DFT results

W3CrO12 in Pmm2 was studied in GGA-PBE, where its cell volume (Z = 1) equals 223.8 Å³ and its volume per atom equals 13.99 Å³.
Within r2SCAN+rVV10, VCl4 (vanadium tetrachloride) in P2/m is found to have a unit cell volume of 115.3 Å³ and a number of atoms in the cell of 5.
Li2PtH6 (lithium hexahydridoplatinate(IV)) in Fm-3m was studied in r²SCAN, where its unit-cell volume equals 300.2 Å³ and its number of formula units Z equals 4.
TiRuPtZn in F-43m was studied in r²SCAN, where its unit-cell volume (16 atoms) equals 226.6 Å³.
MgSO3·5H2O in P1 was studied in r2SCAN+rVV10, where its unit-cell volume (20 atoms) equals 176.4 Å³ and its volume per atom equals 8.820 Å³.
Ti2CSi in Pmn21 was studied in GGA-PBE, where its unit cell volume equals 98.95 Å³ and its number of formula units Z equals 2.
Within GGA-PBEsol, CsBrF in I4/mmm is found to have a unit cell volume (Z = 4) of 357.6 Å³.
Within GFN1-xTB (tight binding), ZrTi5N6 in C2/m is found to have a unit cell volume of 222.2 Å³ and a number of formula units Z of 2.